According to r²SCAN, a (10-10) slab of CoSc6Sb2 (space group P-62m) (top layer Sc, then Sb) has a sphere-integrated magnetic moment of the topmost cobalt atoms of 0.54 μ_B. At the r²SCAN level, Ti4N (space group Cmmm) shows a partial DOS of Ti 3d states at EF per eV and Ti atom of 0.58 and a partial DOS of N 2p states at EF per eV and N atom of 0.056. At the HSEsol level, LaSH (space group P-6m2) shows a cell volume per atom of 17.7 Å3/atom. According to HSE06, CuPdPtNi (space group F-43m) has a cell volume per atom of 13.3 Å3/atom. At the r²SCAN level, AlBNP (space group P3m1) shows a DOS within ~0.4 eV of EF of 0.135 states/eV per atom. At the r2SCAN+rVV10 level, Fe (110) on orthorhombic perovskite-type NaTaO3 (010) shows an interface distance d_int of 2.10 Å. According to r²SCAN, YCs3F6 (space group I4/mmm) has a mean Bader charge on cesium atoms of 0.92 e, a mean Bader charge on yttrium atoms of 2.36 e and a mean Bader charge on fluorine atoms of -0.85 e. According to AM05, InRuZr2 (space group P4/mmm) has an E_f of -0.44 eV atom⁻¹. At the r²SCAN level, rutile PtO2 shows an electronic DOS at the Fermi energy of 0.27 per eV per atom. According to r²SCAN, a disordered solid solution of Hf(Mn0.75Al0.25)2 (space group P6_3/mmc) has an E_f of -0.29 eV atom⁻¹. According to r2SCAN+rVV10, SrSn2Sb (space group P4/mmm) has a R(450 nm) of 77 %, a R(550 nm) of 78 %, a R(633 nm) of 80 % and a R(650 nm) of 80 %. According to dielectric-dependent PBE0, amorphous Nb2O5 on monolayer MoS2 (remark: a learned potential made the glass; this method failed its lab check) has a theoretical insulator bandgap Eg of 5.268 eV. At the r²SCAN level, Au4Pd3Mg2 (space group C2/m) shows a C44 of 50.3 GPa, a C55 of 37.1 GPa, a C66 of 55.2 GPa, a C15 of 19.0 GPa, a C25 of -2.8 GPa and a C35 of -18.2 GPa. At the r2SCAN+rVV10 with HSE06 band edges level, P4/nmm BaHfN2(001) on F-43m BeTe(110) shows a valence band offset ΔEv (positive if lower in the substrate) of 1.61 eV and a conduction band offset ΔEc (positive if lower in the substrate) of 1.37 eV. According to r²SCAN, Mo4Hf9Ge (space group P6_3/mmc) has a C11 of 208 GPa, a C12 of 95.4 GPa, a C13 of 112 GPa, a C33 of 253 GPa and a C44 of 75.0 GPa. According to r2SCAN+rVV10 with HSE06 band edges, an As self-interstitial (As_i) in CuAu-I ordered In0.5Ga0.5As (space group P-4m2) (at the defect's most favorable μ limit) has a formation energy E_f of the defect with charge +3 for a Fermi level at the top of the valence band of 2.72 eV, a formation energy E_f of the defect with charge +2 for a Fermi level at the top of the valence band of 2.88 eV, a formation energy E_f of the defect with charge +1 for a Fermi level at the top of the valence band of 2.12 eV, a formation energy E_f of the defect with charge 0 for a Fermi level at the top of the valence band of 2.65 eV and a formation energy E_f of the defect with charge -1 for a Fermi level at the top of the valence band of 3.50 eV. At the r²SCAN level, GaAs (001) covered by HfRh3 shows a specific interface energy γi of 0.30 J/m². At the r²SCAN level, CuGaAlO4 (space group P4122) shows a K0 of 207 GPa. According to r²SCAN, a neutral vacant Mg site (Va_Mg) (next to 2 S and 2 Se) in Pb3Mg3S4Se2 (space group C2) (36-atom supercell) has a theoretical largest spacing between adjacent energy levels near the Fermi level of 1.460 eV and a theoretical highest occupied to lowest unoccupied eigenvalue gap of 0.000 eV. At the r2SCAN+U+rVV10 level, Fe2KCsI8 (space group C2/m) shows a CBM effective mass of 3.70 m_0. At the PBEsol level, MoHgO4 (space group C2/c) (+2.4% axial strain along [100] at fixed cross-section) shows a theoretical min. direct gap of 2.293 eV. According to r2SCAN+rVV10, MgCaSrAs2 (space group Cmc2_1) has a one-dimensional rms displacement of Sr atoms at 0 K of 0.047 Å, a one-dimensional rms displacement of Ca atoms at 0 K of 0.052 Å, a one-dimensional rms displacement of Mg atoms at 0 K of 0.057 Å and a one-dimensional rms displacement of As atoms at 0 K of 0.044 Å. According to r²SCAN, Sn3Si5C3Ge5 (space group Pm) has a lattice constant a of 6.588 Å, a b-axis length of 3.761 Å and a unit-cell parameter c of 12.56 Å. At the r²SCAN level, RbSbF4 (space group Ama2) shows a r2SCAN-calculated ε_inf of 2.36.